Crystal & Space group & Case & Functional & Result \\
\hline
Hf3PtS8 & P-3m1 & Ga substituting for Pt, 1 in 4 & vdW-DF-cx & calculated occupied-unoccupied gap 0.000 eV \\
Fe₃Ga & Immm & uniaxial strain ∥ [010]: +2%, transverse dimensions constant & hybrid DFT (HSE06) & lowest Γ-point phonon frequency excluding acoustic modes (imaginary reported as negative) 128.9 cm⁻¹ \\